First-principles data

compound & theory & result \\
\hline
NdGa2(0001) on CeO2(111) & r2SCAN+rVV10 & shortest distance across 2.24 Å; interface dipole -1.30 eV \\
Sr3SnO(100) on tetragonal ZrO2(001) & r2SCAN+rVV10 & shortest distance across 2.42 Å; interface dipole -1.05 eV \\
Co2Si(001) on cubic CdSe(110) & r2SCAN+rVV10 & shortest distance across 2.31 Å; interface dipole 0.15 eV \\
Pb(100) on Ca3BN3(110) & r2SCAN+rVV10 & shortest distance across 2.40 Å; interface dipole 1.58 eV \\
Pm-3n Mo3Ga(100) on Fm-3m CdO(100) & r2SCAN+rVV10 & shortest distance across 1.97 Å; interface dipole 0.10 eV \\
Cmcm ZrSi(010) on I4/mmm Li2CN2(101) & r2SCAN+rVV10 & shortest distance across 2.37 Å; interface dipole 1.12 eV \\
Ta(110) on TiO2(101) (I41/amd) & r2SCAN+rVV10 & shortest distance across 1.96 Å; interface dipole -0.02 eV \\
SrPd2(111) on CuAlS2(103) & r2SCAN+rVV10 & shortest distance across 2.30 Å; interface dipole -2.72 eV \\
Ta3S2(010) on AlN(11-20) & r2SCAN+rVV10 & shortest distance across 2.56 Å; interface dipole -0.19 eV \\
CoSn(0001) on hexagonal BN(0001) & r2SCAN+rVV10 & shortest distance across 3.20 Å; interface dipole 0.78 eV \\
Rh(100) on InGaO3(11-20) & r2SCAN+rVV10 & shortest distance across 2.13 Å; interface dipole 1.09 eV \\
TiSi2(111) (Fddd) on MgSb2O6(100) & r2SCAN+rVV10 & shortest distance across 1.63 Å; interface dipole -1.46 eV \\
Ti(0001) on CdZnTe2(100) [zincblende (110)] & r2SCAN+rVV10 & shortest distance across 2.61 Å; interface dipole -0.07 eV \\
bcc W(111) on Sb2S3(100) & r2SCAN+rVV10 & shortest distance across 2.29 Å; interface dipole -0.482 eV \\
R-3m PtCoO2(11-20) on P42/mnm ZnSb2O6(100) & r2SCAN+rVV10 & shortest distance across 1.78 Å; interface dipole -2.13 eV \\
I-42d SiO2(001) on R-3m NaLuS2(10-14) & r2SCAN+rVV10 & shortest distance across 2.06 Å \\
Pt2B(10-10) on ZnSe(110), fit 2 & r2SCAN+rVV10 & shortest distance across 2.06 Å; interface dipole 0.508 eV \\
PtSn(10-10) on trigonal Si3N4(10-10) & r2SCAN+rVV10 & shortest distance across 2.06 Å; interface dipole -0.08 eV \\
RuO2(100) on InS(100) & r2SCAN+rVV10 & shortest distance across 2.04 Å; interface dipole 0.03 eV \\
Fm-3m Al(100) on Pnma Sb2S3(100) & r2SCAN+rVV10 & shortest distance across 2.27 Å; interface dipole -0.09 eV \\
Mo5Si3(100) on IrF3(10-11) & r2SCAN+rVV10 & shortest distance across 1.98 Å \\
YNbO4(22-1) on Si(111) & r2SCAN+rVV10 & shortest distance across 1.70 Å \\
R-3m PdCoO2(01-12) on Imma Zn2SnO4(100) [spinel (110)] & r2SCAN+rVV10 & shortest distance across 1.86 Å; interface dipole -0.04 eV \\
FeNi(001) on Ba2HfS4(001) & r2SCAN+rVV10 & shortest distance across 2.33 Å; interface dipole 2.11 eV \\